1. matlockite-type BiOI: r²SCAN+rVV10 electron occupation of the 6s subshell per bismuth atom 1.8, occupied Bi 6s band center relative to the valence band maximum -9.13 eV, electron occupation of the 6p subshell per bismuth atom 1.6, occupied Bi 6p band center relative to the valence band maximum -3.89 eV, electron occupation of the 2p subshell per oxygen atom 5.0, occupied O 2p band center relative to the valence band maximum -3.37 eV
2. La<sub>2</sub>Pt<sub>4</sub>Al<sub>5</sub> [Fmmm, No. 69]: DFT (r2SCAN) electron occupation of the 3p subshell per aluminum atom 2.2, occupied Al 3p band centre relative to E<sub>F</sub> -3.56 eV
3. PrCo(CN)6 [P63/mmc]: DFT (r2SCAN) electron occupation of the 5d subshell per praseodymium atom 1.2, occupied Pr 5d band center relative to the valence band maximum -3.29 eV, electron occupation of the 3d subshell per cobalt atom 7.6, occupied Co 3d band center relative to the valence band maximum -1.61 eV, electron occupation of the 2p subshell per carbon atom 2.4, occupied C 2p band center relative to the valence band maximum -2.69 eV
4. KInHfTe<sub>3</sub> [P2<sub>1</sub>/m, No. 11]: r²SCAN+rVV10 electron occupation of the 3p subshell per potassium atom 6.0, occupied K 3p band center relative to the valence band maximum -14.95 eV, electron occupation of the 5s subshell per indium atom 1.8, occupied In 5s band center relative to the valence band maximum -3.66 eV, electron occupation of the 5p subshell per indium atom 1.3, electron occupation of the 5d subshell per hafnium atom 2.7